Computed values

compound & symmetry & system & functional & phonon-limited resistivity at 300 K in r2SCAN, with any correction for spin-orbit coupling [μΩ cm] & phonon-limited resistivity at 300 K along the best direction [μΩ cm] & ratio of the highest to the lowest resistivity by direction & mean free path of electrons at 300 K in r2SCAN, with any correction for spin-orbit coupling [nm] & Drude lifetime of the electrons at 300 K in r2SCAN, with any correction for spin-orbit coupling [fs] & resistivity at 300 K of a square wire 8 nm wide in r2SCAN, with any correction for spin-orbit coupling [μΩ cm] \\
\hline
Nb2WSi2 & P4/mbm & spin-orbit: if heavy & the Boltzmann equation for a metal (on r²SCAN's electron-phonon coupling, with PBEsol's spin-orbit correction) & 41.51 & 36.82 & 1.51 & 3.9 & 7.6 & 53.6 \\